{"compound": "Cu", "space_group": "Fm-3m", "method": "DFT (r2SCAN)", "volume of the unit cell (4 atoms) [Å³]": 45.72, "volume per atom [Å³]": 11.43}
{"compound": "AlNiBaSi2", "space_group": "R-3m", "method": "DFT (r2SCAN)", "cell volume V (hexagonal axes, 30 atoms) [Å³]": 602.1}